Calculated properties

compound; symmetry; method; conduction-band effective mass [m₀]
Bi3 Cs2 Rb1 S1 Se3 Te2; P1; DFT (LDA); 0.16